{"compound": "BiTe2", "space_group": "C2/m, monoclinic", "method": "r2SCAN+rVV10", "net spin moment [μB per atom]": 0.00}
{"compound": "BaNi2Fe2N4", "space_group": "Pm, monoclinic", "method": "DFT-r2SCAN", "net spin moment [μB per atom]": 0.06}
{"compound": "Cr(SO4)F", "space_group": "C2/c, monoclinic", "method": "r2SCAN+U", "net spin moment [μB per atom]": 0.00}
{"compound": "IrCdIn", "space_group": "Pmmm, orthorhombic", "method": "r2SCAN+rVV10", "net spin moment [μB per atom]": 0.00}